r2SCAN+rVV10 shifted to the HSE06 gap predicts that Fr2LiAmI6 in No. 225 has an absorption coefficient at 589 nm from direct transitions of 9.5 per μm and a theoretical maximum power conversion efficiency of a 0.5 μm thick solar cell from direct absorption of 26.6 %. r2SCAN shifted to the HSE06 gap predicts that Sr7Y6F31 in No. 146 has an absorption coefficient at 589 nm from direct transitions of 0.00 per μm.